Computed values

## amorphous Y0.6B0.4O1.29N0.14 on 4H-SiC
r2SCAN meta-GGA results
remark: a learned potential made the glass
mass density of the insulator: 4.180 g/cm³
insulator's high-frequency relative permittivity ε∞: 3.450

## Nb₆P₂N (C2/m)
r2SCAN meta-GGA results
Im ε_inter at ħω = 0.5 eV: 90
Im ε_inter at ħω = 0.75 eV: 54
Im ε_inter at ħω = 1 eV: 41
Im ε_inter at ħω = 1.25 eV: 31
Im ε_inter at ħω = 1.5 eV: 30
Im ε_inter at ħω = 2 eV: 26

## Y₄RuAg (F4̄3m)
r2SCAN meta-GGA results
Fermi-level density of states: 1.26 per eV per atom

## TlSrZnBr₅ (C2/c)
r2SCAN+rVV10 results
thallium electric field gradient (Vzz): 14.3 ×10²¹ V/m²
Tl-site field-gradient asymmetry parameter: 0.49
strontium electric field gradient (Vzz): -5.62 ×10²¹ V/m²
Sr-site field-gradient asymmetry parameter: 0.15
magnitude of the Sr quadrupole coupling constant: 41.4 MHz
highest Sr NQR frequency: 6.89 MHz